r²SCAN run on NiIrSn2 in #51 finished: mean Bader basin volume (Ni) = 14.7 Å³, mean Bader basin volume (Ir) = 21.2 Å³, mean Bader basin volume (Sn) = 18.9 Å³
r²SCAN run on Ca2La3Nb3O14 in #1 finished: volume = 14.0 Å³/atom
r²SCAN run on CuZrTiSe4 in Imma finished: elastic constant (C11) = 113 GPa, elastic constant (C12) = 49.3 GPa, elastic constant (C13) = 57.0 GPa, elastic constant (C22) = 123 GPa, elastic constant (C23) = 57.3 GPa, elastic constant (C33) = 106 GPa
r2SCAN with HSE06 band edges run on CaZn2As2 in #164, point defect As_i finished: emission width at 300 K (electron capture at charge 0) = 0.27 eV
r2SCAN with spin–orbit coupling run on anticotunnite Mg2Si (remark: The undoped crystal's own electrons and holes change the coefficient by 10 μV/K or more up to 10²¹ per cm³ at 300 K, up to 10²¹ at 600 K and up to 10²¹ at 900 K, and the second set's often at heavier doping and lower temperature too. Those values hang on the overlap, and on giving electrons and holes the same relaxation time. r2SCAN can close a real gap) finished: undoped conductivity over relaxation time (c, 300 K) = 71 ×10¹⁸ per Ω m s, undoped conductivity over relaxation time (c, 600 K) = 75 ×10¹⁸ per Ω m s, undoped conductivity over relaxation time (c, 900 K) = 81 ×10¹⁸ per Ω m s
r2SCAN+D3(BJ) run on Cs2NaZnF6 in #225 finished: volume = 16.0 Å³/atom
r²SCAN run on Rh2AgB in #164 finished: states at the Fermi level = 0.45 per eV per atom
r²SCAN run on MgTiAl2 in P4/mmm finished: quadrupole coupling size (Ti) = 1.47 MHz, highest NQR line (Ti) = 0.315 MHz, field gradient Vzz (Al) = 1.85 ×10²¹ V/m², field gradient's asymmetry (Al) = 0.63, quadrupole coupling size (Al) = 6.55 MHz, highest NQR line (Al) = 1.84 MHz
r2SCAN with HSE06 band edges run on ZrSi/AlGaAs2(110) stack (remark: this method failed a lab check: a barrier's change between two contacts on one III–V crystal; this method failed a lab check: a barrier's change between two nitrides or other such compounds on Si or Ge) finished: electron barrier = 0.85 eV, hole barrier = 0.89 eV
r2SCAN+rVV10 run on CsAtCl6 in #166 finished: electron density of states mass = 4.8 m_e, effective density of conduction states at 300 K = 2.6e+20 per cm³, distance to the next conduction band = 0.00 eV, hole mass = 1.8 m_e, hole density of states mass = 2.1 m_e, effective density of valence states at 300 K = 7.6e+19 per cm³
r²SCAN run on La5Ir3Al2 in #199 finished: states at the Fermi level per eV per atom of its element (La 5d) = 1.09, states at the Fermi level per eV per atom of its element (La 4f) = 0.13, states at the Fermi level per eV per atom of its element (Ir 5d) = 0.40, states at the Fermi level per eV per atom of its element (Al 3p) = 0.70
r²SCAN run on YMg2Ga6 in #191 finished: permittivity at 633 nm (ε1) = -13, permittivity at 633 nm (ε2) = 30